[r2SCAN meta-GGA] La2CePN5 (P4/ncc): volume of the conventional unit cell = 517.0 Å³, number of formula units Z = 4, volume per atom = 14.36 Å³
[DFT-LDA] AlPO4 (P6422): conventional cell volume = 252.2 Å³, number of atoms in the cell = 18
[DFT (PBEsol)] HfZrTa₂Si₂ (Fmm2): conventional cell volume = 406.5 Å³, number of formula units Z = 4
[r2SCAN meta-GGA] SrAg₃GaSe₄ (P1): volume of the conventional unit cell (36 atoms) = 911.9 Å³
[r2SCAN+D3(BJ)] SrCaSn₂O₆ (Imm2): unit cell volume (20 atoms) = 255.7 Å³
[r2SCAN meta-GGA] K₃AuSn₄ (Pmmn): unit cell volume = 581.4 Å³, number of formula units Z = 2, volume per atom = 36.34 Å³
[r2SCAN+rVV10] C₂₂H₁₈F₄I₂N₂S₂ (P1̄): conventional cell volume (50 atoms) = 571.5 Å³
[r2SCAN+D3(BJ)] C₁₈Br₆ (Fdd2): cell volume = 3714 Å³, number of atoms in the cell = 192
[EAM (force field)] Ag7Pt2 (I4/mmm): unit cell volume (Z = 2) = 292.3 Å³
[PET-OMat-S (machine-learned potential)] Pb₄MnSe₂Te₃ (I4mm) (remark: not the ground state): cell volume (20 atoms) = 630.6 Å³, volume per atom = 31.53 Å³
[GFN1-xTB (tight binding)] In₃AlP₄ (P4̄m2): cell volume = 200.6 Å³, number of atoms in the cell = 8
[vdW-DF3-opt2] ZrIrSn (P6̄2c): unit-cell volume (18 atoms) = 343.6 Å³
[PET-OMat-S+D3(BJ) (machine-learned potential)] In₂SeS (P6̄m2): volume of the conventional unit cell = 222.9 Å³, number of formula units Z = 2
[r2SCAN meta-GGA] MgPd3B (P4/mbm): unit-cell volume = 141.5 Å³, number of atoms in the cell = 10
[r2SCAN+rVV10] Cs₂Li₂CrSe₄ (Ibam): volume of the unit cell (36 atoms) = 1014 Å³
[DFT-LDA] GeSi₃O₈ (Immm): unit cell volume (24 atoms) = 195.1 Å³